DFT results

At the DFT (r2SCAN) level, orthorhombic O3PbTi (space group Amm2, No. 38) shows a unit cell volume (10 atoms) of 126.0 Å³.
According to DFT (PBEsol), monoclinic Co2IrPtSi4 (space group Pm, No. 6) has a unit cell volume (Z = 1) of 103.9 Å³.
At the DFT (r2SCAN) level, rhombohedral Be16Cu4GePt3 (space group R3m, No. 160) shows a unit cell volume (hexagonal axes) of 678.2 Å³ and a number of formula units Z of 3.
At the DFT (r2SCAN) level, orthorhombic AlLaPt (space group Pbcm, No. 57) shows a unit cell volume of 266.0 Å³, a number of formula units Z of 4 and a volume per atom of 22.17 Å³.
According to r2SCAN+U, orthorhombic Fe2O5V (space group Cmc21, No. 36) has a unit cell volume of 360.0 Å³, a number of atoms in the cell of 32 and a volume per atom of 11.25 Å³.
According to optB88-vdW, 1T-PtSe2 has a volume of the unit cell (3 atoms) of 65.11 Å³.
At the OFR2 level, rhombohedral Mo3NbTa2 (space group R-3m, No. 166) shows a unit cell volume (hexagonal axes) of 308.1 Å³ and a number of formula units Z of 3.
At the DFT (r2SCAN) level, half-Heusler RhSbTi (space group F-43m, No. 216) shows a cell volume of 227.5 Å³ and a number of formula units Z of 4.
According to DFT (r2SCAN), hexagonal N6NbTa3V2 (space group P-6, No. 174) has a conventional cell volume (12 atoms) of 128.1 Å³.
At the DFT (r2SCAN) level, PdSiF6 (space group R-3) shows a cell volume V (hexagonal axes) of 279.8 Å³ and a number of atoms in the cell of 24.
According to DFT (r2SCAN), monoclinic BaCa8Sr4 (space group C2/m, No. 12) has a cell volume V (26 atoms) of 1267 Å³.
At the SevenNet-0 (machine-learned potential) level, monoclinic N3VW2 (space group C2/m, No. 12) (remark: doubtful: it relaxed to a cell whose proportions differ from the given one's by over 8%) shows a cell volume (12 atoms) of 118.6 Å³.